Simulation summary

r2SCAN+rVV10 predicts that amorphous (HfO₂)₀.₆₀₁(Ta₂O₅)₀.₂₁(Lu₂O₃)₀.₁₈₉ (remark: a learned potential made the glass; this method failed its lab check; its conductivities tend to be low) has an AF thermal conductivity at 300 K of 0.757 W m-1 K-1 and a Dth at 300 K of 0.310 mm²/s.
r2SCAN+rVV10 gives amorphous (In₂O₃)₀.₄₂(Ga₂O₃)₀.₂₆₁(WO₃)₀.₃₁₉ (remark: a learned potential made the glass; this method failed its lab check; its conductivities tend to be low) an AF thermal conductivity at 300 K of 0.667 W m-1 K-1 and a Dth at 300 K of 0.282 mm²/s.
r2SCAN+rVV10 predicts that amorphous (In₂O₃)₀.₂₉₈(Ga₂O₃)₀.₂₂₉(ZnO)₀.₂₉(SnO₂)₀.₁₈₃ (remark: a learned potential made the glass; this method failed its lab check; its conductivities tend to be low) has an AF thermal conductivity at 300 K of 0.795 W m-1 K-1 and a Dth at 300 K of 0.311 mm²/s.
r2SCAN+rVV10 gives amorphous HfO₂–TiO₂ (59 mol% HfO₂, 41 mol% TiO₂) (remark: a learned potential made the glass; this method failed its lab check; its conductivities tend to be low) an AF thermal conductivity at 300 K of 0.894 W m-1 K-1 and a Dth at 300 K of 0.345 mm²/s.